Calculated properties

DFT-r2SCAN predicts that tetragonal Hf2Rh4Pd2B (I4/mmm, #139) has a ρλ along the worst axis of 24.8 ×10⁻¹⁶ Ω m².
r²SCAN+SOC gives trigonal Ba3Bi2MgO9 (P-3m1, #164) (remark: The undoped crystal's own electrons and holes change the coefficient by 10 μV/K or more up to 10²¹ per cm³ at 300 K, up to 10²¹ at 600 K and up to 10²¹ at 900 K, and the second set's often at heavier doping and lower temperature too. Those values, of which some even have their sign reversed, hang on the overlap, and on giving electrons and holes the same relaxation time. r2SCAN can close a real gap. HSE06 gives these bands a gap of 0.74 eV) an a-axis electrical conductivity per relaxation time σ/τ of the undoped material at 300 K of 2.8 ×10¹⁸ per Ω m s, an a-axis electrical conductivity per relaxation time σ/τ of the undoped material at 600 K of 5.9 ×10¹⁸ per Ω m s, an a-axis electrical conductivity per relaxation time σ/τ of the undoped material at 900 K of 9.7 ×10¹⁸ per Ω m s, a conductivity-to-relaxation-time ratio (undoped, c direction, 300 K) of 3.0 ×10¹⁸ per Ω m s, a conductivity-to-relaxation-time ratio (undoped, c direction, 600 K) of 5.9 ×10¹⁸ per Ω m s and a conductivity-to-relaxation-time ratio (undoped, c direction, 900 K) of 9.1 ×10¹⁸ per Ω m s.
r²SCAN+rVV10 gives monoclinic La4AuTe2Se (P2/m, #10) a La 5d projected DOS at the Fermi level (states/eV per La atom) of 1.18, a La 4f projected DOS at the Fermi level (states/eV per La atom) of 0.14, an Au 5d projected DOS at the Fermi level (states/eV per Au atom) of 0.068, a Te 5s projected DOS at the Fermi level (states/eV per Te atom) of 0.007, a Te 5p projected DOS at the Fermi level (states/eV per Te atom) of 0.14 and a Se 4p projected DOS at the Fermi level (states/eV per Se atom) of 0.049.
DFT-r2SCAN gives tetragonal La2RhIr3P4 (P-4m2, #115) a shear modulus of 77.2 GPa, a Young's modulus E of 202 GPa, a Poisson's ratio of 0.31, a density of 10.5 g/cm³ and a B of 174 GPa.
PET-OMat-S (machine-learned potential) gives orthorhombic Zr2Ru3NiSi2Ge (Amm2, #38) (remark: doubtful: the cell and its end members may not have kept one structure) an enthalpy of mixing ΔH_mix from the Amm2 end members Zr2Ru3NiSi3 and Zr2Ru3NiGe3 of 24.43 meV/atom.
DFT-r2SCAN predicts that tetragonal HfPd9Ag2 (P4/mmm, #123) has a Hf 5d projected DOS at the Fermi level (states/eV per Hf atom) of 0.32, a Pd 4d projected DOS at the Fermi level (states/eV per Pd atom) of 0.82 and an Ag 4d projected DOS at the Fermi level (states/eV per Ag atom) of 0.074.
LDA+SOC gives a hexagonal CrCo3(0001) slab (P6_3/mmc, #194) (3.9 Å thick film) (remark: doubtful) a calculated band-gap energy of 0.00 eV.
r²SCAN+rVV10 predicts that monoclinic C16H16S2 (P2_1/c, #14) has an E_hull of 150 meV/atom, an atomisation energy per atom of 4.91 eV atom⁻¹ and a density of 1.35 g/cm³.